r²SCAN run on LiSb₂ in Fm-3m finished: cell volume V (12 atoms) = 290.6 Å³
r²SCAN run on Co3Se4O10Cl2 in C2/m finished: volume of the unit cell = 562.8 Å³, number of formula units Z = 2, volume per atom = 14.81 Å³
HSE12s run on Hf₃Nb₃CoSb₂ in P-62m finished: cell volume = 170.9 Å³, number of atoms in the cell = 9
r²SCAN run on AlGe₂N₃ in P-6m2 finished: unit cell volume = 95.16 Å³, number of atoms in the cell = 6
r²SCAN+D3(BJ) run on Zr₂TiS₄Se₂ in Cm finished: conventional cell volume (Z = 2) = 404.7 Å³
GGA-PBEsol run on Pb5SnS6 in C2/m finished: unit cell volume (Z = 2) = 605.3 Å³
r²SCAN+rVV10 run on Ag₅PO₄ in P-1 finished: volume of the unit cell (80 atoms) = 1131 Å³
GGA-PBE run on antifluorite lithium telluride finished: conventional cell volume = 278.0 Å³, number of formula units Z = 4, volume per atom = 23.17 Å³